compound  space group  functional  result
cubic BaCl2  -  rSCAN  unit cell volume 396.8 Å³; number of formula units Z 4; volume per atom 33.07 Å³
K2TlNpBr6  P21/c  r2SCAN+U  unit cell volume 751.8 Å³; number of formula units Z 2
ScInO  R-3m  DFT (PBEsol)  volume of the unit cell (hexagonal axes) 310.8 Å³; number of atoms in the cell 18
BiSeBr  P6_3mc  DFT-LDA  cell volume (Z = 2) 176.8 Å³
Li4Pt9H27  P4/mmm  r2SCAN meta-GGA  unit cell volume 365.6 Å³; number of atoms in the cell 40
Na2TaNbO6  Pmm2  DFT (PBE)  volume of the unit cell (10 atoms) 126.8 Å³
Ba2Ag6In  P-3m1  HISS  cell volume V 231.1 Å³; number of atoms in the cell 9
perovskite EuTiO3  Pm-3m  CHGNet 0.3.0 (machine-learned potential)  unit cell volume 61.02 Å³; number of formula units Z 1; volume per atom 12.20 Å³
AgBiSeBr2  Cmc2_1  HSE06+D3  cell volume (20 atoms) 523.2 Å³
Ba2SSe  R3m  r2SCAN meta-GGA  cell volume (hexagonal axes) 417.2 Å³; number of formula units Z 3; volume per atom 34.77 Å³
HgS  P3m1  DFT (PBEsol)  unit-cell volume (16 atoms) 405.9 Å³; volume per atom 25.37 Å³
ScCo3B2  P6/mmm  revTPSS  unit cell volume 59.81 Å³; number of atoms in the cell 6
L12 NbAl3  -  r2SCAN+rVV10  unit cell volume (4 atoms) 62.44 Å³
Magnéli phase V4O7  -  AM05  volume of the conventional unit cell 209.0 Å³; number of atoms in the cell 22; volume per atom 9.500 Å³
Zn2SeTe  P3m1  RPBE  volume of the conventional unit cell 110.2 Å³; number of formula units Z 1
CaIn2P2  R-3m  HSE06+D3  volume of the unit cell (hexagonal axes) 354.6 Å³; number of formula units Z 3
La3YTeSe3At4  Cm  r2SCAN+D3(BJ)  unit cell volume (Z = 2) 938.2 Å³; volume per atom 39.09 Å³
ZnGeN2  R3m  DFT (PBEsol)  unit cell volume (hexagonal axes) 138.3 Å³; number of atoms in the cell 12; volume per atom 11.52 Å³
BaSO4  Pnma  r2SCAN meta-GGA  unit-cell volume (Z = 4) 348.5 Å³
HfPtSi  F-43m  PET-MAD-S 1.6 (machine-learned potential)  volume of the unit cell (Z = 4) 223.0 Å³; volume per atom 18.59 Å³
C13H7Cl2F4Hg2NO2  P2_1  r2SCAN+rVV10  unit cell volume (62 atoms) 753.9 Å³
Hf2ZrCrN4  Pmmm  DFT (PBEsol)  conventional cell volume 87.24 Å³; number of atoms in the cell 8
Cd5HgS3Te3  Cm  DFT (PBEsol)  cell volume (24 atoms) 704.0 Å³
Co4Al3Si  R3  DFT (PBE)  volume of the unit cell (hexagonal axes) 285.2 Å³; number of atoms in the cell 24; volume per atom 11.88 Å³